## ReWNb2Se8 (space group Pmm2)
HSE06 results
remark: another spin order may be lower
net magnetic moment: 1.93 μB/formula unit

## TmLiSe2 (space group R-3m)
PBEsol results
remark: another spin order may be lower
net magnetic moment: 1.81 μB/formula unit

## MnCuBr4 (space group P-1)
r2SCAN+U+rVV10 results
net magnetic moment: 4.00 μB/formula unit

## Al3InO6 (space group R32)
r²SCAN results
net magnetic moment: 0.00 μB/formula unit

## FeAsSe (space group P21/c)
r²SCAN results
net magnetic moment: 0.00 μB/formula unit

## Al8Ga8Ir7V6 (space group I4mm)
PBE results
remark: another spin order may be lower
net magnetic moment: 8.26 μB/formula unit

## iron palladium (FePd) (space group Pm-3m)
SCAN results
remark: not the ground state
net magnetic moment: 3.56 μB/formula unit

## MnNaKCl4 (space group P2_1/m)
r2SCAN+U+rVV10 results
net magnetic moment: 0.00 μB/formula unit

## Au7Co (space group Fm-3m)
HSE12 results
remark: not the ground state; doubtful
net magnetic moment: 2.07 μB/formula unit

## TiCo2Si (space group Fm-3m)
r2SCAN0 results
net magnetic moment: 2.0 μB/formula unit

## CdCl2-type iron(II) chloride
revPBE results
remark: it relaxed far from the starting structure
net magnetic moment: 4.00 μB/formula unit

## VLaNaO4 (space group I4mm)
vdW-DF-C09 results
remark: other calculations of this phase find no net moment
net magnetic moment: 0.76 μB/formula unit

## sodium perchlorate (NaClO4) (space group I4_1/a)
HSE06 results
net magnetic moment: 0.00 μB/formula unit

## Ti6Ba2O13 (space group C2/m)
r²SCAN results
net magnetic moment: 0.00 μB/formula unit

## Y2WN4 (space group Pnma)
HSE06 results
net magnetic moment: 0.00 μB/formula unit

## IrRh3Sc2 (space group P6_3/mmc)
r²SCAN results
net magnetic moment: 0.00 μB/formula unit

## Ti3Cr2La2Ba3O15 (space group Cmmm)
r2SCAN+U results
net magnetic moment: 0.00 μB/formula unit

## KCs2As (space group F-43m)
r²SCAN results
net magnetic moment: 0.00 μB/formula unit

## CdAuSb (space group F-43m)
r²SCAN results
net magnetic moment: 0.00 μB/formula unit

## anti-Ruddlesden-Popper Sr4P2O (space group I4/mmm)
r2SCAN+rVV10 results
net magnetic moment: 0.00 μB/formula unit

## MnBiBa2O6 (space group Fm-3m)
r²SCAN results
net magnetic moment: 0.00 μB/formula unit

## Mg2LaPN4 (space group P3_121)
r²SCAN results
net magnetic moment: 0.00 μB/formula unit

## PtPdNb (space group Imm2)
r²SCAN results
net magnetic moment: 0.00 μB/formula unit

## InGeTe3 (space group P-31m)
HSE06+D3 results
net magnetic moment: 0.00 μB/formula unit